DFT results

Formula & Symmetry & System & Theory & Remark & Result & experimental value \\
\hline
K$_4$Sb$_3$ & No. 63 & - & r²SCAN+rVV10 & - & Sb 5s PDOS at E$_F$ (states/eV/Sb atom) 0.003; Sb 5p PDOS at E$_F$ (states/eV/Sb atom) 0.51 & - \\
Ir4Rh4Zn4Al3Ge & P-42m & - & PET-OMAD-S (machine-learned potential) & - & Voigt–Reuss–Hill shear modulus 97.28 GPa; E$_{Hill}$ 252.6 GPa; C11 311.0 GPa; C12 156.2 GPa; C13 156.8 GPa; C33 315.4 GPa & - \\
CrFe$_2$Ni & No. 139 & - & r2SCAN & - & Cr 3d PDOS at E$_F$ (states/eV/Cr atom) 0.52; Fe 3d PDOS at E$_F$ (states/eV/Fe atom) 0.49; Ni 3d PDOS at E$_F$ (states/eV/Ni atom) 0.30 & - \\
Ti4Ge2CN & P-3m1 & - & r2SCAN & - & Im ε$_{inter}$ at ħω = 3 eV 15; Im ε$_{inter}$ at ħω = 5 eV 11 & - \\
HfTi4In3 & P4/mmm & - & r2SCAN & - & magnetic moment 0.0 μB per atom & - \\
SrSeO$_3$ & No. 14 & sodium atom occupying a strontium lattice site, growth conditions giving the lowest defect formation energy & r²SCAN+rVV10 with HSE06 band edges & further charges may be stable & formation energy in the +1 charge state with the Fermi level at the valence band maximum 1.90 eV; formation energy in the 0 charge state with the Fermi level at the valence band maximum 1.57 eV; formation energy in the -1 charge state with the Fermi level at the valence band maximum 2.58 eV & - \\
ordered CaSnAs$_{0.5}$P$_{0.5}$ & No. 99 & - & HSE06 & - & density of states N(E) averaged over approximately E$_F$ ± 0.4 eV 0.190 states/eV per atom; Voigt–Reuss–Hill shear modulus 27.84 GPa; E$_{Hill}$ 70.04 GPa; C11 80.83 GPa; C12 54.36 GPa; C13 16.44 GPa & - \\
ScFeCo$_2$ & No. 166 & - & r2SCAN & - & bulk modulus B$_0$ 146 GPa & - \\
MgInGaTe$_4$ & No. 82 & - & r²SCAN+rVV10 & - & first-neighbor distance r(Ga–Te) 2.63 angstrom; first-neighbor distance r(In–Te) 2.81 angstrom; first-neighbor distance r(Mg–Te) 2.81 angstrom & - \\
CaRuSn$_2$ & No. 63 & - & r2SCAN & - & Bader volume averaged over Ca sites 14.1 Å3; Bader volume averaged over Ru sites 23.3 Å3; Bader volume averaged over Sn sites 26.0 Å3 & - \\
Na$_2$PdAu$_3$ & No. 166 & - & r2SCAN & - & mass density 10.51 g/cc; energy relative to competing phases -21 meV per atom; atomisation energy per atom 3.14 eV per atom; density of states at the Fermi level 0.24 per eV per atom & - \\
Y$_2$Pd$_2$In & No. 71 & - & r2SCAN & - & unscreened free-carrier plasma energy ħω_p 4.09 eV; lowest principal unscreened plasma frequency 2.70 eV; lowest plasmon energy 11.84 eV; −ε′/ε″ (633 nm) 0.44; solar absorptance of an opaque sample 42 %; visible light transmittance of a 10 nm film 38 % & - \\
Zr8Ru3Zn & P4/mmm & - & r2SCAN & - & shear modulus 60 GPa; elastic modulus 156 GPa & - \\
zinc gold telluride Zn2AuTe3 & Cc & - & r²SCAN+rVV10 & - & density of states at the Fermi energy 0.39 per eV per atom & - \\
Bi$_2$GeO$_5$(100) (Cmc2$_1$)/BN(110) (F$\bar{4}$3m) & - & - & r²SCAN+rVV10 & - & ideal work of separation (W$_{sep}$) 1.68 J m⁻²; shortest interfacial contact distance 1.47 angstrom; interface dipole (ID) -1.51 eV & - \\
C54 TiGe$_2$ & No. 70 & - & r2SCAN & - & mass density 6.76 g/cc; energy relative to competing phases 48 meV per atom; atomisation energy per atom 4.54 eV per atom; density of states at the Fermi level 0.33 per eV per atom & density = 6.69 g/cm³ (TiSi2 type, X-ray) \\
Mg$_2$Cd$_2$Zn$_2$SO$_5$ & No. 5 & - & r2SCAN & - & hole effective mass m$_h$* harmonically averaged over directions 0.665 mₑ & - \\
Mg$_2$Rh & No. 12 & - & PBEsol & - & V/N 17 Å^3/atom & - \\
KCdSbCl$_6$ & No. 149 & -3% (0001) biaxial strain, out-of-plane dimension fixed & r2SCAN & - & wavenumber of the lowest-lying optical phonon at the Brillouin zone centre (negative if imaginary) 22.72 1/cm; orientationally averaged electronic relative permittivity ε$_r$,∞ 3.197; directionally averaged long-wavelength refractive index 1.788; refractive index difference n$_e$ − n$_o$ -0.143 & - \\
ErCuS$_2$ & No. 62 & nickel atom occupying a copper lattice site & r²SCAN with HSE06 band edges & - & ZPL energy for hole capture by the -1 charge state 1.60 eV; relaxation energy for hole capture in charge state -1 0.35 eV; ⟨ħω⟩ (h⁺ capture, initial q = -1) 20 meV; lower bound on the HR factor for hole capture at charge -1 17.6; classical barrier ΔE$_b$ for non-radiative hole capture in the -1 charge state 1.10 eV; vertical emission energy for radiative hole capture by the -1 state 1.25 eV & - \\
Co$_2$Ni$_5$Pd$_4$ & No. 12 & - & r2SCAN & - & local magnetic moment on Co 2.15 Bohr magnetons & - \\
Ba4SbAsI2 & P2/m & - & r²SCAN + SOC & - & spin-splitting energy ΔE (VB) 0.00 meV; α (VB spin splitting) 0.00 eV Å; spin-splitting energy ΔE (CB) 0.00 meV; conduction-band spin-splitting coefficient α 0.00 eV Å & - \\
GeO & No. 31 & - & r²SCAN+rVV10 & - & monolayer electron affinity 2.92 eV; layer thickness between outermost atomic planes 2.31 angstrom; bulk layer spacing d 4.49 angstrom; shortest interlayer contact 3.63 angstrom & - \\
Al$_2$CS & No. 122 & - & HSE06 & - & ε$_∞$ 5.89; index of refraction 2.43; n$_{max}$ − n$_{min}$ 0.061; below-gap reflectance 0.173; optical polarizability 9.00 Å³ per formula unit & - \\
Zn(OH)$_2$·H$_2$O & No. 1 & - & r2SCAN & - & magnetic moment 0.0 μB per atom & - \\
Ca$_4$SbAsO & No. 107 & - & HSE06 + SOC & - & n$_i$ at 900 K 9.7e+14 cm^-3 & - \\
Ca$_2$FeCrO$_5$ & No. 26 & - & r²SCAN+U & - & energy relative to competing phases 35 meV per atom & - \\
Ag$_3$PoF$_7$ & No. 8 & - & r²SCAN shifted to the HSE06 gap + SOC & - & index of refraction at 18° to the a-axis for a wavelength of 589 nm 1.84; refractive index n along [010] at λ = 589 nm 1.84; RI at 589 nm (11° from the c axis) 1.87 & - \\
β-AlGaO3/β-AlIn0.25Ga0.75O3 on β-Al1.5Ga0.5O3(010) & - & - & a dielectric-dependent hybrid + SOC & this method failed a lab check: barrier for holes & VBO (first layer − the second layer) 0.064 eV & - \\
CaPdPt$_2$B & No. 123 & - & r2SCAN & - & volume-normalized absorption cross section of a small nanosphere in water (400–700 nm) 19 μm²/μm³; volume-normalized absorption cross section of a small nanosphere in water (700–1350 nm) 6.9 μm²/μm³ & - \\
Ba$_2$SrSeO$_6$ & No. 225 & oxygen monovacancy, growth conditions giving the lowest defect formation energy & r²SCAN with HSE06 band edges & further charges may be stable & formation energy in the +2 charge state with the Fermi level at the valence band maximum -2.38 eV; formation energy in the +1 charge state with the Fermi level at the valence band maximum -0.20 eV; formation energy in the 0 charge state with the Fermi level at the valence band maximum 2.11 eV & - \\
ordered Cd$_{0.5}$Hg$_{0.5}$S & No. 160 & P = 1.5 GPa & HISS & - & wavenumber of the lowest-lying optical phonon at the Brillouin zone centre (negative if imaginary) 24.60 1/cm & - \\